Simulation summary

When In2B2O4SeS (space group Cm) is calculated with r2SCAN+D3(BJ) (remark: doubtful), the electron effective mass is 0.37 electron masses.
We ran r²SCAN on triclinic GaInSe$_{3}$TeZn (space group No. 1) and found that its electron effective mass is 0.16 electron masses.
When monoclinic MgO$_{9}$P$_{3}$ (space group No. 9) is calculated with r²SCAN, the electron effective mass is 16.00 electron masses.
We ran r²SCAN on CaZr(SO4)3 (space group R3c) and found that its electron effective mass is 4.90 electron masses.
When monoclinic F$_{3}$OV (space group No. 8) is calculated with r2SCAN+rVV10, the electron effective mass is 34.00 electron masses.
We ran LAK on orthorhombic Ba$_{3}$O$_{9}$Ti$_{2}$Zr (space group No. 38) (+0.5% biaxial strain in the (001) plane) and found that its electron effective mass is 0.80 electron masses.
We ran r2SCAN+U on Gd3FeO6 (space group Cmc21) and found that its electron effective mass is 11.00 electron masses.
We ran DFT-LDA on Br$_{4}$C phase II (at 2 GPa) and found that its electron effective mass is 1.91 electron masses.
When K2Li4AsSb (space group Pmm2) is calculated with PBEsol+D3(BJ), the electron effective mass is 0.26 electron masses.
When trigonal O$_{8}$W$_{2}$Zr (space group No. 164) is calculated with DFT-LDA, the electron effective mass is 0.78 electron masses.
When Sr2GeO4 (space group I4/mmm) is calculated with GGA-PBEsol (remark: doubtful: it relaxed to a cell whose proportions differ from the given one's by over 8%), the electron effective mass is 0.40 electron masses.
We ran GGA-PBEsol on LiAuO2 (space group Cmcm) and found that its electron effective mass is 0.84 electron masses.
We ran r2SCAN+rVV10 on C10H16Cl2N4O8 (space group P-1) and found that its electron effective mass is 22.00 electron masses.
When monoclinic C$_{14}$H$_{8}$N$_{2}$ (space group No. 14) is calculated with r2SCAN+rVV10, the electron effective mass is 3.40 electron masses.
We ran r²SCAN on trigonal BaO$_{6}$SiTe (space group No. 163) and found that its electron effective mass is 0.60 electron masses.
We ran r²SCAN on Na2MnPuS4 (space group P2/m) and found that its electron effective mass is 32.00 electron masses.
When triclinic CaFeLaO$_{6}$W (space group No. 1) is calculated with r2SCAN+U, the electron effective mass is 3.90 electron masses.
We ran GGA-PBEsol on orthorhombic AgLiS$_{4}$Sc$_{2}$ (space group No. 46) (on the lattice of Sc2LiAgSe4) (remark: doubtful) and found that its electron effective mass is 1.16 electron masses.
When BaTiN2 (space group P4/nmm) is calculated with r²SCAN, the electron effective mass is 0.33 electron masses.
When monoclinic BaF$_{7}$GaMn (space group No. 15) is calculated with r2SCAN+U, the electron effective mass is 0.55 electron masses.
We ran WC on monoclinic MgO$_{4}$SiZn (space group No. 8) and found that its electron effective mass is 0.34 electron masses.
We ran DFT-LDA on tetragonal AlGaS$_{4}$Zn (space group No. 82) (at 0.5 GPa) and found that its electron effective mass is 0.28 electron masses.
We ran r2SCAN+D3(BJ) on monoclinic HfS$_{6}$Sn$_{2}$ (space group No. 12) and found that its electron effective mass is 0.77 electron masses.
We ran r²SCAN on monoclinic Ag$_{2}$PbS$_{2}$Se$_{2}$Si (space group No. 5) and found that its electron effective mass is 0.54 electron masses.